Computed values

Ca3Sc2S5 (R-3m)
functional: r2SCAN
width of the transparency window above the lowest plasmon: 0.00 eV
hyperbolic bandwidth: 0.28 eV
metric chroma (C*): 8
CIELAB L*: 36
a* (CIE 1976 L*a*b*): 7
b* component in CIE L*a*b* color space: 2

AlB2-type YB2 (P6/mmm)
functional: r2SCAN
width of the transparency window above the lowest plasmon: 0.00 eV
hyperbolic bandwidth: 0.00 eV
metric chroma (C*): 6
CIELAB L*: 65
a* (CIE 1976 L*a*b*): 0.00
b* component in CIE L*a*b* color space: 6

In4Se2S3 (C2/m)
functional: r2SCAN+rVV10
width of the transparency window above the lowest plasmon: 0.57 eV
hyperbolic bandwidth: 0.00 eV
metric chroma (C*): 17
CIELAB L*: 51
a* (CIE 1976 L*a*b*): -5
b* component in CIE L*a*b* color space: -16

La3Ta2N6 (I4/mmm)
functional: r2SCAN
width of the transparency window above the lowest plasmon: 0.98 eV
hyperbolic bandwidth: 0.76 eV
metric chroma (C*): 7
CIELAB L*: 59
a* (CIE 1976 L*a*b*): -7
b* component in CIE L*a*b* color space: -1